Computed values

At the r²SCAN level, Y<sub>2</sub>Au<sub>3</sub>Ga (Pmm2, No. 25) shows a Fermi-level DOS including spin-orbit effects of 0.43 per eV per atom.
According to GGA-PBEsol, a 2D form of Ta<sub>2</sub>S has a work function Φ of 3.9 eV.
According to r²SCAN+U, Ca2Ni3O8 (C2/m) has a 1D u<sub>rms</sub>(Ca) at 298 K of 0.074 Å, a 1D u<sub>rms</sub>(Ni) at 298 K of 0.058 Å and a 1D u<sub>rms</sub>(O) at 298 K of 0.075 Å.
According to HSE06 + SOC, In<sub>4</sub>As<sub>3</sub>P (Pmm2, No. 25) has a Seebeck coefficient S (undoped, DOS scattering, 600 K) of -470 uV/K and a Seebeck coefficient S (undoped, DOS scattering, 900 K) of -299 uV/K.
According to r²SCAN, Ti<sub>8</sub>In<sub>4</sub>BN<sub>3</sub> (P-3m1, No. 164) has an incompressibility of 137 GPa.
According to r²SCAN, Sr<sub>3</sub>MgNb<sub>2</sub>O<sub>9</sub> (P-3m1, No. 164) has a density-of-states mass of conduction electrons of 0.83 m_e, a N<sub>c</sub> at 300 K of 1.9e+19 cm⁻³, a CB1–CB2 separation of 0.11 eV, a m<sub>h</sub>* of 1.9 m_e, a hole density-of-states effective mass of 5.5 m_e and a 300 K effective density of valence-band states N<sub>V</sub> of 3.2e+20 cm⁻³.
According to HSE06+D3, Sc<sub>2</sub>TeSe<sub>2</sub> (Immm, No. 71) has a cell volume per atom of 25 Å3/atom.
At the r²SCAN level, WMnNi<sub>2</sub> (I4/mmm, No. 139) shows a cell volume per atom of 12 Å3/atom.
At the HSE level, the B<sub>C</sub>-Al<sub>Si</sub> complex in zinc-blende SiC shows a complex binding energy (isolated defects minus complex) for E<sub>F</sub> = E<sub>v</sub> + E<sub>g</sub>/2 of -0.12 eV and a complex binding energy (isolated defects minus complex) for n-type limit, E<sub>F</sub> = E<sub>c</sub> of -1.03 eV.
At the MACE-MPA-0 (machine-learned potential) level, GaAu2Cu9 (P-3m1) shows a shear modulus (VRH average) of 41.54 GPa, an isotropic Young's modulus in the Voigt–Reuss–Hill (VRH) scheme of 112.7 GPa, a stiffness matrix element C11 of 203.6 GPa, a stiffness matrix element C12 of 100.7 GPa, a stiffness matrix element C13 of 87.40 GPa and a stiffness matrix element C33 of 214.6 GPa.
At the r²SCAN + SOC level, Nb<sub>6</sub>FeSn (Pm-3, No. 200) shows an orbital magnetic moment of niobium with spins along c of 0.001 Bohr magnetons.
According to r²SCAN, Ti<sub>5</sub>Ga<sub>3</sub>S (P6<sub>3</sub>/mcm, No. 193) (remark: metallic, and in good metals electrons carry most of the heat) has a K/μ of 1.39, a compressional wave velocity of 6.72 km s⁻¹, a shear-wave speed c<sub>s</sub> of 4.07 km s⁻¹, an average acoustic velocity of 4.50 km s⁻¹, a Debye temperature θ<sub>D</sub> of 534 K and a glass limit of κ<sub>lat</sub> of 1.3 W/m-K.
According to SevenNet-0 (machine-learned potential), AgCuAsO<sub>4</sub> (I-4, No. 82) has a cell volume per atom of 15 Å3/atom.
According to r²SCAN+rVV10, orthorhombic CrB(010) covered by AlB2-type ThNi<sub>2</sub>(10-11) has an ideal work of separation (W<sub>sep</sub>) of 4.03 J/m², a shortest distance across the interface of 2.12 Å and a work function of the film minus that of the substrate of -0.82 eV.
According to HLE17, Fe6Sc2N (P4/mmm) (on the lattice of Fe6Ga2N) has a DOS near E<sub>F</sub> (about ±0.2 eV) of 0.604 states/eV per atom, a near-E<sub>F</sub> spin polarization of -72.65 % and a largest atomic spin magnetic moment of 2.342 Bohr magnetons.
According to r²SCAN, BaCu<sub>2</sub>ZrS<sub>4</sub> (I222, No. 23) has a mean Bader effective charge Q<sub>B</sub> of Ba of 1.54 e, a mean Bader effective charge Q<sub>B</sub> of Cu of 0.39 e, a mean Bader effective charge Q<sub>B</sub> of Zr of 2.08 e and a mean Bader effective charge Q<sub>B</sub> of S of -1.10 e.
According to r²SCAN+rVV10, K3CeNp2Te6 (C2/m) has a cell volume per atom of 37 Å3/atom.
At the SCAN+rVV10 level, a neutral Ge vacancy in Ti10Ge3Si3 (P-62m) (32-atom cell) shows a DOS near E<sub>F</sub> (about ±0.4 eV) of 0.782 states/eV per atom.
At the r²SCAN level, Mg<sub>2</sub>Si<sub>2</sub>As<sub>3</sub>P (C2, No. 5) shows an electron Fröhlich coupling constant α of 0.25, an electron Fröhlich polaron binding energy E<sub>pol</sub> of 11.7 meV, a phonon-renormalised electron mass (Fröhlich polaron) of 0.366 m_e, a hole Fröhlich coupling constant α of 0.26 and an E<sub>b</sub> of the large hole polaron of 12.0 meV.
According to r²SCAN, a disordered solid solution of Cu<sub>0.625</sub>Ag<sub>0.375</sub>GaSe<sub>2</sub> (I-42d, No. 122) has a mean Cu–Se NN distance of 2.43 Å and a mean Ag–Se NN distance of 2.61 Å.
According to r²SCAN+U and HSE06, Ni<sub>2</sub>FeSbO<sub>6</sub> (R3, No. 146) has a second-order elastic constant C<sub>15</sub> of 3.7 GPa.
At the r²SCAN level, a (100)-oriented Hf<sub>2</sub>CN surface (P4/nmm, No. 129) (film thickness 9.7 Å) shows a surface energy of 3.5 J/m².
At the r²SCAN level, In<sub>2</sub>AlP<sub>3</sub> (C222<sub>1</sub>, No. 20) (remark: without LO-TO splitting) shows a highest optical phonon frequency at Γ of 423 cm^-1.
According to HSE, a Bi<sub>Ti</sub> center in O-Ti glass (33.3 at.% Ti, balance O) (site average) (remark: this method missed its lab check; a learned potential made the glass) has an unrelaxed charge transition level from E<sub>VBM</sub>, +1 → 0 in the +1 geometry of 3.42 eV, a vertical charge transition level below the CBM, charge +1 to 0 of 0.82 eV, an unrelaxed charge transition level from E<sub>VBM</sub>, 0 → +1 in the 0 geometry of 0.99 eV, a vertical charge transition level below the CBM, charge 0 to +1 of 3.25 eV, an unrelaxed charge transition level from E<sub>VBM</sub>, 0 → -1 in the 0 geometry of 2.77 eV and a vertical charge transition level below the CBM, charge 0 to -1 of 1.47 eV.
At the r²SCAN + SOC level, příbramite (CuSbSe<sub>2</sub>) (remark: The undoped crystal's own electrons and holes change the coefficient by 10 μV/K or more up to 10¹⁸ per cm³ at 600 K and up to 10²⁰ at 900 K, and the second set's often at heavier doping and lower temperature too. Those values, of which some even have their sign reversed, hang on the gap, and on giving electrons and holes the same relaxation time. r2SCAN usually makes a gap too narrow) shows a Seebeck coefficient S (undoped, DOS scattering, 600 K) of -454 uV/K and a Seebeck coefficient S (undoped, DOS scattering, 900 K) of -314 uV/K.
According to r²SCAN, a (100)-oriented BeSiB<sub>2</sub>P<sub>4</sub> surface (I-4, No. 82) has a surface energy of 1.6 J/m².
According to LDA, UO<sub>2</sub>H<sub>2</sub> (R-3m, No. 166) has an electron effective mass m* of 2.45 m_e.
According to r²SCAN+rVV10, MgHf<sub>3</sub>S<sub>6</sub> (C2/m, No. 12) has a current spin polarization (I<sub>maj</sub> − I<sub>min</sub>)/(I<sub>maj</sub> + I<sub>min</sub>) of 0.00 %, an rms electron velocity at the Fermi level of 5.16 10⁵ m/s, a lowest intraband plasma frequency over all polarization directions of 2.70 eV, a ρ<sub>0λ</sub> of 21.6 10⁻¹⁶ Ω m², a ρλ along the best axis of 16.4 10⁻¹⁶ Ω m² and a product of bulk resistivity and mean free path along the least favourable axis of 35.1 10⁻¹⁶ Ω m².
At the HSE level, Mg<sub>3</sub>V<sub>2</sub>O<sub>8</sub> (R-3m, No. 166) shows a calculated minimum direct band gap of 5.16 eV, a calculated density of 3.53 g/cc and a decomposition energy (negative if stable) of 20 meV per atom. Measurements on Mg3V2O8 (Cmce) find an optical gap of 3.85 eV (fundamental absorption boundary, optical absorption). Measurements on Mg3V2O8 (orthorhombic, Cmce) find a density of 3.473 g/cm³ (calculated from unit cell, X-ray).
At the r²SCAN level, Hf4RhZn3 (P4/mmm) shows a Fermi-level DOS including spin-orbit effects of 0.38 per eV per atom and a SOC-corrected cohesive energy of 4.62 eV per atom.
At the r²SCAN level, Ta<sub>2</sub>S<sub>3</sub> (P6<sub>3</sub>22, No. 182) shows a cell volume per atom of 18 Å3/atom.
At the r²SCAN+rVV10 level, C<sub>17</sub>H<sub>16</sub>OS (P-1, No. 2) shows an E above hull of 154 meV per atom, an atomisation energy per atom of 5.05 eV per atom and a calculated density of 1.37 g/cc.